First-principles data

NbScBa2O6 in P4/mmm, #123 by DFT (PBE) → volume of the conventional unit cell 145.1 Å³, number of atoms in the cell 10
TiHoB4 in P6/mmm, #191 by DFT (r2SCAN) → unit cell volume (6 atoms) 60.36 Å³